DFT results

We ran r²SCAN+rVV10 on PbPr2Se4 (I-42d) and found that its formation energy is -1.76 eV/atom.